First-principles data

Formula  Space group  Theory  Result
PbGe  F$\bar{4}$3m  PET-MAD-S 1.6 (machine-learned potential)  unit cell volume 258.2 Å³; number of atoms in the cell 8
Rb$_{2}$SrSnTe$_{4}$  I$\bar{4}$2m  DFT-HSE06  volume of the unit cell 643.0 Å³; number of atoms in the cell 16
Hf$_{2}$TiN$_{3}$  P$\bar{3}$m1  DFT-PBEsol  volume of the unit cell (6 atoms) 64.33 Å³; volume per atom 10.72 Å³
Ru$_{4}$AuGa$_{5}$  P4/mmm  DFT-PBEsol  unit-cell volume 139.0 Å³; number of atoms in the cell 10; volume per atom 13.90 Å³
KLuHf$_{2}$O$_{6}$  Pmc2$_{1}$  DFT-PBE  cell volume V (Z = 2) 264.2 Å³
Al4PtNi  P2/m  DFT (LDA)  unit cell volume (6 atoms) 82.99 Å³
Al5PAsSb3  R3m  DFT-PBEsol  unit cell volume (hexagonal axes) 780.3 Å³; number of atoms in the cell 30; volume per atom 26.01 Å³
FeCoNiSi$_{2}$P$_{4}$  P$\bar{1}$  DFT-r2SCAN  unit cell volume (Z = 2) 233.5 Å³
Ba$_{2}$AuScCl$_{8}$  P4mm  PBE+D3(BJ)  volume of the conventional unit cell (12 atoms) 325.8 Å³
CuAgSi$_{4}$P$_{6}$  Cm  SevenNet-l3i5 (machine-learned potential)  unit cell volume 445.9 Å³; number of atoms in the cell 24
K$_{3}$Cr$_{2}$P$_{3}$S$_{12}$  P2$_{1}$/c  r²SCAN+D3  unit-cell volume 2050 Å³; number of atoms in the cell 80
WMo$_{5}$N$_{6}$  C2/m  PET-MAD-S 1.6 (machine-learned potential)  unit cell volume 239.7 Å³; number of formula units Z 2; volume per atom 9.986 Å³
BiNbO$_{4}$  Cc  DFT-PBE  cell volume V (24 atoms) 350.4 Å³
La$_{3}$Ni$_{2}$S$_{6}$  I4/mmm  PET-OMat-S (machine-learned potential)  volume of the conventional unit cell 479.1 Å³; number of atoms in the cell 22; volume per atom 21.78 Å³
Ni$_{2}$AlSb  Pmn2$_{1}$  DFT-PBE  volume of the unit cell (8 atoms) 119.5 Å³
HfTiNi  Pnma  DFT-PBEsol  volume of the conventional unit cell 192.9 Å³; number of formula units Z 4; volume per atom 16.07 Å³